| compound | space group | theory | result |
|---|---|---|---|
| YZnSbO | P4/nmm | MACE-MPA-0 (machine-learned potential) | bulk modulus 77 GPa |
| Tl₂Ti₂O₇ | C2/m, monoclinic | r2SCAN meta-GGA | electrons per atom (filled shells, Tl 6s) 0.7; band centre from the valence band top (filled shells, Tl 6s) -5.26 eV; electrons per atom (filled shells, Tl 6p) 0.7; band centre from the valence band top (filled shells, Tl 6p) -2.93 eV; electrons per atom (filled shells, Ti 3d) 2.0; band centre from the valence band top (filled shells, Ti 3d) -2.61 eV |
| C13H17N3OS | P-1 | r2SCAN+rVV10 | energy above hull 192 meV/atom; cohesive energy 4.68 eV/atom; density 1.40 g/cm³ |
| TaMoS3Se | P3m1 | rVV10 | lowest optical phonon at the zone centre (negative if imaginary) 22.17 cm⁻¹ |